orthorhombic Sn2SeS in No. 31, temperature: 300; r2SCAN+rVV10; lattice thermal conductivity along the most conductive direction at 300 K (BTE, r2SCAN): 2.98 W m-1 K-1; Tr(κL)/3 of the isotopically pure material at 300 K (BTE, r2SCAN functional): 1.78 W m-1 K-1; τ_4ph⁻¹/τ_tot⁻¹ for heat-carrying modes (r2SCAN-BTE, T = 300 K): 12.0 %; cutoff MFP giving half of the total lattice thermal conductivity at 300 K by the BTE with the r2SCAN meta-GGA: 12.9 nm; κL along a at 300 K (BTE, r2SCAN): 2.98 W m-1 K-1; lattice thermal conductivity along the b axis at 300 K (BTE, r2SCAN): 0.78 W m-1 K-1
trigonal CeHfSbO6 in No. 149, temperature: 300; r2SCAN (remark: without scattering by spins); lattice thermal conductivity along the most conductive direction at 300 K (BTE, r2SCAN): 8.04 W m-1 K-1; Tr(κL)/3 of the isotopically pure material at 300 K (BTE, r2SCAN functional): 7.28 W m-1 K-1; κL along a at 300 K (BTE, r2SCAN): 8.04 W m-1 K-1; lattice thermal conductivity along the b axis at 300 K (BTE, r2SCAN): 8.04 W m-1 K-1; c-axis phonon thermal conductivity κph at T = 300 K (Boltzmann transport equation, r²SCAN meta-GGA): 5.69 W m-1 K-1
cubic Ga4As3P in No. 215; r2SCAN+rVV10; lattice thermal conductivity along the most conductive direction at 300 K (BTE, r2SCAN): 39.43 W m-1 K-1
monoclinic Cs4KSiBiAs2 in No. 11, temperature: 300; r2SCAN; lattice thermal conductivity along the most conductive direction at 300 K (BTE, r2SCAN): 0.33 W m-1 K-1; Tr(κL)/3 of the isotopically pure material at 300 K (BTE, r2SCAN functional): 0.25 W m-1 K-1; τ_4ph⁻¹/τ_tot⁻¹ for heat-carrying modes (r2SCAN-BTE, T = 300 K): 20.0 %; cutoff MFP giving half of the total lattice thermal conductivity at 300 K by the BTE with the r2SCAN meta-GGA: 7.3 nm; κL along a at 300 K (BTE, r2SCAN): 0.18 W m-1 K-1; lattice thermal conductivity along the b axis at 300 K (BTE, r2SCAN): 0.33 W m-1 K-1
Cu2AuVSe4 in P-42m, temperature: 300; r2SCAN; lattice thermal conductivity along the most conductive direction at 300 K (BTE, r2SCAN): 2.46 W m-1 K-1; Tr(κL)/3 of the isotopically pure material at 300 K (BTE, r2SCAN functional): 2.38 W m-1 K-1; τ_4ph⁻¹/τ_tot⁻¹ for heat-carrying modes (r2SCAN-BTE, T = 300 K): 19.4 %; cutoff MFP giving half of the total lattice thermal conductivity at 300 K by the BTE with the r2SCAN meta-GGA: 123.1 nm; κL along a at 300 K (BTE, r2SCAN): 2.46 W m-1 K-1; lattice thermal conductivity along the b axis at 300 K (BTE, r2SCAN): 2.46 W m-1 K-1
orthorhombic strontium vanadium oxide SrV2O6 in No. 62; r2SCAN; lattice thermal conductivity along the most conductive direction at 300 K (BTE, r2SCAN): 6.58 W m-1 K-1
Mg3HgPo4 in Pmn21, temperature: 300; r2SCAN+rVV10; lattice thermal conductivity along the most conductive direction at 300 K (BTE, r2SCAN): 0.67 W m-1 K-1; Tr(κL)/3 of the isotopically pure material at 300 K (BTE, r2SCAN functional): 0.59 W m-1 K-1; r2SCAN+rVV10 four-phonon scattering fraction for heat-carrying modes at 300 K: 31 %; cutoff MFP giving half of the total lattice thermal conductivity at 300 K by the BTE with the r2SCAN meta-GGA: 11.2 nm; κL along a at 300 K (BTE, r2SCAN): 0.59 W m-1 K-1; lattice thermal conductivity along the b axis at 300 K (BTE, r2SCAN): 0.51 W m-1 K-1
ZnPdF6 in R-3; r2SCAN+rVV10; lattice thermal conductivity along the most conductive direction at 300 K (BTE, r2SCAN): 9.37 W m-1 K-1
trigonal NaSbTeO6 in No. 163; r2SCAN; lattice thermal conductivity along the most conductive direction at 300 K (BTE, r2SCAN): 18.02 W m-1 K-1
rhombohedral Sr2Pr2As3Br in No. 166, temperature: 300; r2SCAN+rVV10; lattice thermal conductivity along the most conductive direction at 300 K (BTE, r2SCAN): 4.25 W m-1 K-1; Tr(κL)/3 of the isotopically pure material at 300 K (BTE, r2SCAN functional): 3.39 W m-1 K-1; τ_4ph⁻¹/τ_tot⁻¹ for heat-carrying modes (r2SCAN-BTE, T = 300 K): 16.2 %; cutoff MFP giving half of the total lattice thermal conductivity at 300 K by the BTE with the r2SCAN meta-GGA: 17.0 nm; κL along a at 300 K (BTE, r2SCAN): 4.25 W m-1 K-1; lattice thermal conductivity along the b axis at 300 K (BTE, r2SCAN): 4.25 W m-1 K-1
Hf3ZrO8 in I-42m; r2SCAN; lattice thermal conductivity along the most conductive direction at 300 K (BTE, r2SCAN): 3.29 W m-1 K-1
monoclinic sodium indium gallium germanide Na2InGaGe4 in No. 9, temperature: 300; r2SCAN; lattice thermal conductivity along the most conductive direction at 300 K (BTE, r2SCAN): 1.56 W m-1 K-1; Tr(κL)/3 of the isotopically pure material at 300 K (BTE, r2SCAN functional): 1.39 W m-1 K-1; τ_4ph⁻¹/τ_tot⁻¹ for heat-carrying modes (r2SCAN-BTE, T = 300 K): 13.9 %; cutoff MFP giving half of the total lattice thermal conductivity at 300 K by the BTE with the r2SCAN meta-GGA: 43.2 nm; κL along a at 300 K (BTE, r2SCAN): 1.49 W m-1 K-1; lattice thermal conductivity along the b axis at 300 K (BTE, r2SCAN): 1.28 W m-1 K-1